BeTe (110) [F-43m] grown on Na2O (110) [Fm-3m]
functional: r2SCAN+rVV10 with HSE06 band edges
hole barrier from the film into the substrate: 3.04 eV
electron barrier from the substrate into the film: 1.83 eV

GaAs (110) [F-43m] grown on SiB3 (110) [Imma]
functional: r2SCAN+rVV10 with HSE06 band edges
hole barrier from the film into the substrate: 0.780 eV
electron barrier from the substrate into the film: -0.104 eV

C2/c ZnSiO3(100) on R-3 ZnTiO3(0001)
functional: r2SCAN+rVV10 with HSE06 band edges
hole barrier from the film into the substrate: -0.31 eV
electron barrier from the substrate into the film: 0.48 eV

P63/mmc LiO(10-10) on Cmc21 Rb2S3(110)
functional: r2SCAN+rVV10 with HSE06 band edges
hole barrier from the film into the substrate: -1.01 eV
electron barrier from the substrate into the film: 0.96 eV